First-principles data

* szomolnokite (FeSO₄·H₂O) in C2/c: HSE06 calculated band gap E_g 4.35 eV
* orthorhombic Bi₃NbO₇(001) in C222₁, Bi₂O₃-terminated, with O beneath, from the bulk band edges: r2SCAN valence band maximum below the vacuum level 4.79 eV
* orthorhombic Cl₇Mg₂Tl₃ in Cmmm: r2SCAN+rVV10 average QTAIM charge of Tl 0.78 e, average QTAIM charge of Mg 1.74 e, average QTAIM charge of Cl -0.83 e
* hexagonal C₂GaNb₄Si in P6̄m2: r2SCAN Ga-site V_zz -13.3 ×10²¹ V/m², electric field gradient asymmetry η at the gallium nucleus 0.00, absolute value of the nuclear quadrupole coupling constant of gallium 55.1 MHz, highest-frequency Ga NQR line 27.5 MHz, Si-site V_zz -5.33 ×10²¹ V/m², electric field gradient asymmetry η at the silicon nucleus 0.00
* orthorhombic CrN₃Th₂ in Immm: PBEsol+DMFT at 600 K magnetic-ion character at the poorer band edge in DMFT, set to 0 if gapless or if a wide band determines the gap 0.00 %
* hexagonal I₂Sr in P6₃/mmc: PBEsol formation energy from the elements -1.72 eV atom⁻¹; vs measured: I2Sr (Pbca): formation enthalpy -135.5 kcal/mol (298 K)
* SrMg2As2 in P-3m1, at 600 K: r2SCAN+rVV10 frequency ω at which the normalized cumulative κ_L reaches 50% 74 cm⁻¹, frequency ω at which the normalized cumulative κ_L reaches 90% 123 cm⁻¹
* amorphous silicon aluminum oxynitride (Al/(Si+Al) = 0.05, N/(N+O) = 0.24): r2SCAN+rVV10 (remark: a learned potential made the glass) clamped-ion relative permittivity 2.59, static relative permittivity 4.96
* Pd5SnGe in P4/mmm: r2SCAN compression modulus 164 GPa
* tetragonal Mg₅S₄Se in I4/mmm: r2SCAN frequency of the strongest IR mode 212 cm⁻¹, highest infrared intensity among the vibrational modes 3051 km/mol, total IR intensity 5468 km/mol, frequency of the highest polar LO mode 406 cm⁻¹
* tetragonal AlNb₁₄Sn in P4/mmm: r2SCAN compression modulus 168 GPa
* monoclinic Fe₁₀Si(100) in C2/m, film 14.9 angstroms in thickness: r2SCAN work function 3.92 eV
* hexagonal Se₂W in P6̄m2: r2SCAN+rVV10 (remark: elastically unstable) C11 186 GPa, C12 36.9 GPa, C13 5.3 GPa, C33 35.5 GPa, C44 -7.5 GPa
* orthorhombic Ag₂GeTe₃ in Imm2: r2SCAN+rVV10 per-atom electron population of the occupied Ag(4d) states 9.9, normalized first moment of the occupied Ag 4d projected density of states about E_F -4.19 eV, per-atom electron population of the occupied Ge(4s) states 1.5, normalized first moment of the occupied Ge 4s projected density of states about E_F -9.47 eV, per-atom electron population of the occupied Ge(4p) states 2.4, per-atom electron population of the occupied Te(5s) states 1.8
* Se2Br2 in P21/c: r2SCAN+rVV10 electron effective mass along an axis tilted 4 degrees from [101̄] 0.38 m_e, electron effective mass along an axis tilted 26 degrees from [101] 4.3 m_e, electron effective mass along b 6.5 m_e
* monoclinic C₉H₁₉BN₄O₅ in Cc: r2SCAN+rVV10 energy spacing of the two uppermost valence bands 0.00 eV
* Co(H2PO4)2·2H2O in P21/c: r2SCAN+U+rVV10 magnetic moment per atom 0.00 μ_B/atom
* Rb4Ce3HfSe8 in R-3m: r2SCAN+rVV10 magnetic moment per atom 0.24 μ_B/atom
* YbZrSi2O7 in C2: HSE06 calculated band gap E_g 1.99 eV
* tetragonal La₂MgY in I4/mmm: r2SCAN volume scaling exponent of the magnetic moment 1.51, bulk modulus under hydrostatic loading 30.8 GPa
* Nb5MnRu10B4 in P4/m: r2SCAN (remark: metallic, and in good metals electrons carry most of the heat) K/μ 1.84, longitudinal speed of sound 6.88 km/s, S-wave velocity V_S 3.86 km/s, mean sound velocity v_m 4.30 km/s, Debye temperature 544 K, lower limit of lattice thermal conductivity 1.5 W/(m K)
* Ta4CoP in P4/mcc: r2SCAN √⟨u²⟩ per Cartesian component for Ta at 0 K 0.028 Å, √⟨u²⟩ per Cartesian component for Co at 0 K 0.035 Å, √⟨u²⟩ per Cartesian component for P at 0 K 0.043 Å
* RhIr3Al4 in I4/mmm: r2SCAN average atomic basin volume of rhodium from Bader analysis 19.8 Å^3, average atomic basin volume of iridium from Bader analysis 23.3 Å^3, average atomic basin volume of aluminum from Bader analysis 4.3 Å^3
* trigonal At₂Ti in P3̄m1: r2SCAN+rVV10 nearest-neighbour Ti–At distance 3.00 Å
* rhombohedral AuS₂Y in R3̄m, Auᵢ: DD-RSH-CAM trap level E_t − E_v (1+/1-) 2.58 eV, trap depth E_c − E_t (1+/1-) 0.80 eV
* fresnoite-type O₈Rb₂V₃: r2SCAN+U and HSE06 (remark: signs depend on the cell's orientation) piezo constant e15 0.35 C/m², piezo constant e31 0.09 C/m², piezo constant e33 0.27 C/m²
* ZrNbMn2 in Fm-3m, W substituting for Nb, 1 in 8: PBEsol (remark: doubtful) M_tot per cell 2.382 Bohr magnetons
* monoclinic Ce₃Ni₂Si₄ in C2/m: r2SCAN calculated band gap E_g 0.00 eV
* Ag10Ge3S11 in P-1: r2SCAN conduction-band effective mass 0.25 m_e
* Cs2CdI3Br in Immm: r2SCAN+SOC spin-splitting energy ΔE (VB) 0.00 meV, valence-band spin-splitting coefficient α 0.00 eV Å, magnitude of the conduction-band spin splitting 0.00 meV, k-linear conduction-band spin-splitting coefficient 0.00 eV Å
* monoclinic In₅RbS₈ in C2/m, V_Rb: r2SCAN with HSE06 band edges (remark: further charges may be stable) acceptor ionization energy (0/1-) 0.49 eV, trap depth E_c − E_t (0/1-) 1.85 eV
* trigonal HfInO₆Sb in P3̄1c: r2SCAN √⟨u²⟩ per Cartesian component for In at 0 K 0.033 Å, √⟨u²⟩ per Cartesian component for Hf at 0 K 0.030 Å, √⟨u²⟩ per Cartesian component for Sb at 0 K 0.029 Å, √⟨u²⟩ per Cartesian component for O at 0 K 0.053 Å